First-principles data

r2SCANh run on calcite-type BLuO₃ finished: cell volume (hexagonal axes) = 336.9 Å³, number of atoms in the cell = 30, volume per atom = 11.23 Å³
DFT-LDA run on Mg3TlN (Pm-3m) finished: cell volume = 79.88 Å³, number of atoms in the cell = 5, volume per atom = 15.98 Å³
r2SCAN meta-GGA run on AlCuN₄Si₂ (I-4, no. 82) finished: cell volume (16 atoms) = 156.8 Å³
mBEEF run on CuSn₂ (C2/m, no. 12) finished: cell volume = 244.7 Å³, number of atoms in the cell = 12
r2SCAN meta-GGA run on HfN₄Zr₂ (I-42d, no. 122) finished: cell volume (Z = 4) = 308.0 Å³
r2SCAN+rVV10 run on BaPdSe₂ (Cmcm, no. 63) finished: cell volume = 449.4 Å³, number of atoms in the cell = 16
LAK run on CuAu-ordered AlGaN₂ (P-4m2, no. 115) finished: cell volume (4 atoms) = 44.48 Å³
AM05 run on GeSn (P6₃mc, no. 186) finished: cell volume = 115.6 Å³, number of formula units Z = 2, volume per atom = 28.89 Å³